Computed values

Within r2SCAN+D3, NHCl4 (P-1) is found to have a magnetic moment per atom of 0.00 μB/atom.

VWC2 (R-3m) was studied in r2SCAN, where its magnetic moment per atom equals 0.00 μB/atom.

Cs2TlIrBr6 (Fm-3m) was studied in r2SCAN, where its magnetic moment per atom equals 0.00 μB/atom.

Within r2SCAN, BaHg2Bi2 (P-3m1) is found to have a magnetic moment per atom of 0.00 μB/atom.

TiVCoB2 (Cmmm) was studied in r2SCAN, where its magnetic moment per atom equals 0.38 μB/atom.

Within PBE, NaB3S (P4/mbm) is found to have a magnetic moment per atom of 0.00 μB/atom.

Within r2SCAN, LiBa4B3N6 (R3m) is found to have a magnetic moment per atom of 0.00 μB/atom.

Within PBE, zircon dysprosium orthovanadate (remark: 4f moments left out) is found to have a magnetic moment per atom of 0.00 μB/atom.

GeIBr2 (C2/m) was studied in r2SCAN+rVV10, where its magnetic moment per atom equals 0.00 μB/atom.

Within r2SCAN, PtBe4Al (F-43m) is found to have a magnetic moment per atom of 0.00 μB/atom.

Within r2SCAN, titanium(IV) oxide(B) is found to have a magnetic moment per atom of 0.00 μB/atom.

indium tribromide (P21/c) was studied in r2SCAN+rVV10, where its magnetic moment per atom equals 0.00 μB/atom.